First-principles data

## Mg5Se3 (P3)
r2SCAN+rVV10 results
calculated band gap: 0.0 eV

## Ga2AlO4 (C2/m, No. 12)
HSE06 results
calculated band gap: 4.3 eV